Simulation summary

Crystal & Space group & Functional & Result \\
\hline
Nb5WMo4 & P4/mmm & PET-OMAD-S (machine-learned potential) & conventional cell volume 163.4 Å³; number of formula units Z 1 \\
Zr3B3N & Cmcm & PBEsol & cell volume (Z = 4) 322.3 Å³; volume per atom 11.51 Å³ \\
C$_{12}$H$_{4}$F$_{4}$Cl$_{2}$O$_{2}$ & P$\bar{1}$, no. 2 & HSE06+D3 & volume of the unit cell (Z = 1) 310.3 Å³ \\
intermetallic MgIn$_{3}$ & Fmmm, no. 69 & r2SCAN & unit cell volume (Z = 4) 389.2 Å³ \\
CuZn2Al & Pmmn & r2SCAN+rVV10 & volume of the conventional unit cell (8 atoms) 107.4 Å³ \\
SnFe$_{2}$CdNa$_{4}$O$_{8}$ & C2/m, no. 12 & r2SCAN & cell volume (Z = 2) 367.4 Å³ \\
BaHg2As2 & I4/mmm & r2SCAN & unit cell volume (10 atoms) 267.1 Å³ \\
intermetallic Ti$_{2}$Rh & I4/mmm, no. 139 & mBEEF & conventional cell volume 90.46 Å³; number of atoms in the cell 6 \\